First-principles data

monoclinic Ag₅Pd₃ in No. 12
functional: r2SCAN
volume of the unit cell: 260.8 Å³
number of formula units Z: 2
volume per atom: 16.30 Å³

B20 ruthenium monosilicide
functional: r2SCANh
volume of the unit cell: 103.0 Å³
number of atoms in the cell: 8

tetragonal AmNTe in No. 129
functional: LDA
volume of the unit cell (Z = 2): 109.2 Å³
volume per atom: 18.20 Å³

cubic NaBiMo₂O₆ in No. 225
functional: r2SCAN
volume of the unit cell: 490.8 Å³
number of formula units Z: 4

cubic BaAg₄Sn in No. 216
functional: r2SCAN
volume of the unit cell: 544.6 Å³
number of formula units Z: 4

beta-pentalithium aluminate
functional: PBEsol
volume of the unit cell: 185.0 Å³
number of atoms in the cell: 20

Cu2Se in P41212
functional: r2SCAN+rVV10
volume of the unit cell: 196.6 Å³
number of formula units Z: 4

Sr4CuFeGe2O12 in P4/mmm
functional: r2SCAN
volume of the unit cell: 221.8 Å³
number of atoms in the cell: 20

orthorhombic Li₂MnBr₄ in No. 65
functional: r2SCAN+U+rVV10
volume of the unit cell: 324.8 Å³
number of formula units Z: 2

monoclinic Na₂DyHoS₄ in No. 10
functional: r2SCAN
volume of the unit cell (8 atoms): 179.6 Å³

hexagonal Zr₆AlAs₂ in No. 189
functional: PET-OMat-S (machine-learned potential)
volume of the unit cell: 184.0 Å³
number of formula units Z: 1

orthorhombic Ta₄Mo₃Pt in No. 47
functional: HSE06
volume of the unit cell: 132.2 Å³
number of formula units Z: 1

SnSe in P4/nmm
functional: PBE
volume of the unit cell: 118.3 Å³
number of atoms in the cell: 4

tetragonal Ca₄BiTeSBr in No. 119
functional: r2SCAN
volume of the unit cell (16 atoms): 477.1 Å³

PbGe3Se4 in Pmc21
functional: r2SCAN+rVV10
volume of the unit cell: 397.8 Å³
number of atoms in the cell: 16
volume per atom: 24.86 Å³

monoclinic ZrSe₂Cl₂ in No. 12
functional: r2SCAN+rVV10
volume of the unit cell (Z = 4): 496.8 Å³

tetragonal LiBeP in No. 129
functional: HSE06
volume of the unit cell (6 atoms): 77.34 Å³

hexagonal Sc₆NiSe₂ in No. 189
functional: r2SCAN
volume of the unit cell: 176.3 Å³
number of formula units Z: 1

β-copper(I) bromide in No. 186
functional: GFN1-xTB (tight binding)
volume of the unit cell: 98.13 Å³
number of atoms in the cell: 4

orthorhombic FeAs₃O₆ in No. 36
functional: r2SCAN+U
volume of the unit cell (40 atoms): 631.6 Å³

hexagonal GaBNP in No. 187
functional: PBE+D3(BJ)
volume of the unit cell: 61.80 Å³
number of formula units Z: 1

tetragonal Ti₄Pt₄In₂BiSb in No. 82
functional: PET-MAD-S 1.6+D3(BJ) (machine-learned potential)
volume of the unit cell: 475.2 Å³
number of formula units Z: 2

B1 gallium phosphide
functional: r2SCAN+SOC
volume of the unit cell (Z = 4): 134.1 Å³

cubic HfZrFeAl in No. 216
functional: PBE
volume of the unit cell: 271.4 Å³
number of atoms in the cell: 16

orthorhombic Ti₃SiO₄ in No. 44
functional: PBEsol
volume of the unit cell: 162.8 Å³
number of formula units Z: 2

tetragonal Sr₂Ti₂AsSbOF₂ in No. 107
functional: r2SCAN
volume of the unit cell (18 atoms): 335.5 Å³

cubic Ca₂Au₆Ge in No. 225
functional: r2SCAN
volume of the unit cell: 759.2 Å³
number of atoms in the cell: 36

orthorhombic InAl₃P₂As₂ in No. 38
functional: GFN1-xTB (tight binding)
volume of the unit cell: 361.1 Å³
number of atoms in the cell: 16

monoclinic Y₂SiS in No. 12
functional: r2SCAN
volume of the unit cell (8 atoms): 185.3 Å³

hexagonal TiNi₆Ge₆ in No. 191
functional: PET-OMat-S (machine-learned potential)
volume of the unit cell (13 atoms): 173.3 Å³

ZrSnSe4 in P2/c
functional: rev-vdW-DF2
volume of the unit cell (12 atoms): 313.5 Å³
volume per atom: 26.12 Å³

tetragonal barium peroxide in No. 139
functional: r2SCAN
volume of the unit cell: 99.51 Å³
number of formula units Z: 2